Boltzmann equation in r²SCAN run on V2CeO5 in Pbam, orthorhombic, temperature: 300 finished: mean width of the phonons, as a share of their frequency, in r2SCAN at 300 K = 1.8 %, share of the lattice thermal conductivity that is tunnelling between modes at 300 K by the Boltzmann equation in r2SCAN = 9.69 %